DFT results

compound, symmetry, method, formation enthalpy [eV atom⁻¹]
ZrTaNbSi₆ (zirconium tantalum niobium silicide), "P2, No. 3", PET-OMAD-S (machine-learned potential), -0.6